Crystal  Space group  Theory  Remark  Result
SiGe  P3m1  r²SCAN  -  unit-cell volume 213.0 Å³; number of atoms in the cell 10; volume per atom 21.30 Å³
K$_4$TiS$_4$  #215  GGA-PBE  -  unit cell volume (Z = 1) 271.3 Å³
double perovskite Ba$_2$MgMoO$_6$  -  r2SCAN+rVV10  -  unit cell volume (Z = 4) 525.2 Å³
AgLiSe  #123  GGA-PBE  -  unit cell volume (Z = 1) 72.83 Å³
CeAgSi$_2$  #63  PET-OMat-S (machine-learned potential)  -  unit cell volume (16 atoms) 310.2 Å³; volume per atom 19.39 Å³
Cs$_2$ZnGe$_3$S$_8$  #14  PBE+D3  it relaxed far from the starting structure  cell volume (56 atoms) 1529 Å³; volume per atom 27.30 Å³
CaAuPtGe$_2$  #119  optB86b-vdW  -  volume of the unit cell 198.3 Å³; number of formula units Z 2
HfZrO$_4$  #88  LDA  -  volume of the unit cell (24 atoms) 253.9 Å³